Calculated properties

BiSb(BO3)2 (space group Pc) by DFT (r2SCAN) → highest longitudinal piezoelectric stress constant 1.60 C/m², d_33,max 35.6 pC/N, highest longitudinal piezoelectric g constant 245.6 mV m/N, maximum shear piezoelectric coefficient 55.1 pC/N, d_h 33.5 pC/N, maximum thickness-mode coupling k_t² for longitudinal bulk acoustic waves 23.8 %
ScNi4SnH (space group F-43m) by DFT (r2SCAN) → cell volume per atom 12.1 Å^3/atom